Simulation summary

Crystal, Symmetry, Functional, Remark, Result
costibite (cobalt sulfoantimonide), -, r2SCAN, -, cell volume V (Z = 2) 102.2 Å³; volume per atom 17.04 Å³
In2Si, "I4/mcm, No. 140", SevenNet-l3i5 (machine-learned potential), doubtful: it relaxed to a cell whose proportions differ from the given one's by over 8%, cell volume V 287.3 Å³; number of atoms in the cell 12
Zn3RuOs2F18, "P3, No. 143", SOGGA, -, cell volume V (Z = 1) 312.3 Å³
Cr7V5O24, "P1, No. 1", r2SCAN+U, -, cell volume V 352.8 Å³; number of formula units Z 1
HfV2Al4, "I4/mmm, No. 139", HSE06, -, cell volume V (Z = 2) 216.6 Å³
Ag3In, P63/mmc, r2SCAN, -, cell volume V (8 atoms) 146.7 Å³
Cs2SbCl6, "C2/m, No. 12", r2SCAN, -, cell volume V 1155 Å³; number of atoms in the cell 36
Sc4SbTeSeS, "P2/m, No. 10", PBEsol, -, cell volume V 169.7 Å³; number of atoms in the cell 8
InGaAl2N4, "P1, No. 1", PBE, -, cell volume V 193.7 Å³; number of formula units Z 2
Zr2AgAuZn2, "P-6m2, No. 187", PBEsol, -, cell volume V 103.2 Å³; number of atoms in the cell 6; volume per atom 17.21 Å³
AgScSiSe4, "I-4, No. 82", PET-OMAD-S (machine-learned potential), -, cell volume V (Z = 2) 347.2 Å³
NaCaIBr2, "Cmcm, No. 63", r2SCAN+rVV10, -, cell volume V (20 atoms) 627.0 Å³
Li3AsF6, "P1, No. 1", r2SCAN, -, cell volume V 220.8 Å³; number of atoms in the cell 20
KRh2SbAs, "I4mm, No. 107", r2SCAN, -, cell volume V (Z = 2) 233.7 Å³
Na3O(NO2), "I4cm, No. 108", r2SCAN, -, cell volume V 362.6 Å³; number of atoms in the cell 28; volume per atom 12.95 Å³
Mg4IrPdGe2, P-6m2, r2SCAN, -, cell volume V 139.9 Å³; number of formula units Z 1
Co2Si, Pnma, r2SCAN+D4, -, cell volume V 124.1 Å³; number of atoms in the cell 12
tetragonal BaTiO3, P4mm, r2SCAN, -, cell volume V 64.73 Å³; number of formula units Z 1; volume per atom 12.95 Å³
Sn3P4, "P-43m, No. 215", PET-OMat-S (machine-learned potential), -, cell volume V 180.7 Å³; number of formula units Z 1
GaBP2, "P-4m2, No. 115", PBEsol, -, cell volume V (Z = 1) 61.87 Å³
Au4Cu2ZrPbTe8, "Amm2, No. 38", r2SCAN+rVV10, -, cell volume V 966.9 Å³; number of atoms in the cell 32
Ca2AuGe, "P4/mmm, No. 123", r2SCAN, -, cell volume V 94.20 Å³; number of formula units Z 1
Bi4MnS7, "C2/m, No. 12", r2SCAN+rVV10, -, cell volume V (Z = 2) 580.1 Å³
laurionite-type barium chloride hydroxide, -, r2SCAN+rVV10, -, cell volume V (16 atoms) 283.7 Å³